| Compound | Space group | Method | Result |
|---|---|---|---|
| stannite-type SnHgCu2Se4 | - | r2SCAN meta-GGA | unit cell volume 394.9 Å³; number of atoms in the cell 16 |
| KGeIO6 | P312 | r2SCAN meta-GGA | volume of the unit cell 132.4 Å³; number of formula units Z 1 |